orthorhombic InS in Pnnm, point defect Ge_In, 1 in 16; r2SCAN+D3(BJ)-ATM; calculated maximum gap around the Fermi energy 0.795 eV; calculated electronic gap between occupied and empty levels 0.000 eV [experiment: undoped InS (orthorhombic, Pnnm): band gap 1.9 eV]
orthorhombic HfTi2C in Cmmm; r2SCAN (remark: with most of the surface rearranged); elongation ratio of the Wulff shape 1.07; equilibrium morphology flatness 1.07; area fraction of the dominant facet family in the Wulff shape 19 %; Wulff-shape surface energy Σγ_hkl A_hkl/ΣA_hkl 2.153 J/m²; energy of formation for a particle 5 nanometres in size -0.232 eV atom⁻¹; equilibrium morphology sphericity 0.94
monoclinic TlNdSiS4 in P2_1/m; r2SCAN+rVV10; average QTAIM atomic volume of Tl 30.2 Å^3; average QTAIM atomic volume of Nd 18.9 Å^3; average QTAIM atomic volume of Si 5.3 Å^3; average QTAIM atomic volume of S 29.7 Å^3
AlN, Ge migration by the interstitial mechanism, wurtzite, charge +4; RPA+ on HSE06's orbitals (remark: In r2SCAN a form with the displaced host atom further from the guest, or the host further rearranged, lies up to 0.5 eV below the lowest compact form; this method missed its lab check); migration energy within the (0 0 1) plane 2.63 eV
rhombohedral CuInTeS in R3m, electron carriers; r2SCAN+SOC (remark: The undoped crystal's own electrons and holes change the coefficient by 10 μV/K or more up to 10²⁰ per cm³ at 300 K, up to 10²¹ at 600 K and up to 10²¹ at 900 K, and the second set's often at heavier doping and lower temperature too. Those values hang on the overlap, and on giving electrons and holes the same relaxation time. r2SCAN can close a real gap. HSE06 gives these bands no gap); (S²σ/τ)_max at room temperature 8.0 ×10¹⁰ W/(m K² s); (S²σ/τ)_max at T = 600 K 20 ×10¹⁰ W/(m K² s); (S²σ/τ)_max at T = 900 K 29 ×10¹⁰ W/(m K² s)
rhombohedral Ba2Sr(AsO4)2 in R-3m; HSE06; calculated band gap E_g 6.26 eV
trigonal AgNiScF6 in P-31c; r2SCAN+U and HSE06; frequency of the strongest IR mode 369 cm-1; maximum IR mode intensity 633 km/mol; IR intensity summed over all modes 2502 km/mol; ω_LO,max 567 cm-1
orthorhombic Sc2InN in Cmcm, point defect V_Sc^× (4-fold site), 32-atom cell, from the pure elements; LDA (remark: doubtful: it includes the strain energy of another functional's geometry); energy of formation 3.94 eV